Computed values

When orthorhombic Ca$_3$ZnGa (Cmcm) is calculated with r²SCAN, the theoretical band gap is 0.0 eV.
When Bi$_2$MoO$_6$ (110) deposited on CsPbCl$_3$ (100) is calculated with r2SCAN+rVV10, the ideal work of separation (W$_{sep}$) is 0.43 J/m², the smallest cross-interface atomic separation is 2.48 angstrom and the interfacial dipole energy is 0.62 eV.